Calculated properties

formula, symmetry, method, result
cubic Rb3CoH6, No. 225, B1WC, cell volume V 593.1 Å³; number of atoms in the cell 40
orthorhombic Cu2SiSe2Te, No. 44, PBEsol, cell volume (12 atoms) 262.8 Å³; volume per atom 21.90 Å³
rhombohedral MgGaCl3, No. 148, vdW-DF3-opt2, unit cell volume (hexagonal axes) 761.1 Å³; number of atoms in the cell 30
monoclinic Ti11S2, No. 12, r2SCAN, unit-cell volume (Z = 2) 421.5 Å³
fcc Pd, -, r2SCAN, volume of the unit cell (4 atoms) 59.95 Å³; volume per atom 14.99 Å³
CaMgF4, P4/mmm, PET-MAD-S 1.6 (machine-learned potential), volume of the unit cell 70.12 Å³; number of atoms in the cell 6
rutile HfO2, -, SevenNet-l3i5 (machine-learned potential), unit-cell volume 76.34 Å³; number of atoms in the cell 6
cubic SrF2, -, PET-MAD-S 1.6 (machine-learned potential), unit-cell volume 194.6 Å³; number of formula units Z 4
monoclinic Fe3Pt8, No. 12, EAM (force field), volume of the conventional unit cell 303.3 Å³; number of atoms in the cell 22
orthorhombic BaCaSi4, No. 20, MACE-MPA-0 (machine-learned potential), volume of the conventional unit cell 564.4 Å³; number of formula units Z 4
monoclinic CsCaTiF6, No. 12, r²SCAN+U, cell volume V (Z = 4) 660.6 Å³
cubic Li3SbS4, No. 217, LAK, volume of the unit cell (16 atoms) 334.8 Å³